Calculated properties

dibarium stannate (Ba2SnO4) (space group No. 55) was studied in r2SCAN, where its volume of the conventional unit cell equals 235.9 Å³, its number of atoms in the cell equals 14 and its volume per atom equals 16.85 Å³.

Within rev-vdW-DF2, boron antimonide (BSb) (space group No. 187) is found to have a volume of the conventional unit cell (4 atoms) of 92.20 Å³.

Within PBE, NiRu (space group No. 221) is found to have a cell volume of 24.82 Å³, a number of atoms in the cell of 2 and a volume per atom of 12.41 Å³.

Within r2SCAN, NiAlSi (space group No. 216) is found to have a conventional cell volume of 164.5 Å³, a number of formula units Z of 4 and a volume per atom of 13.71 Å³.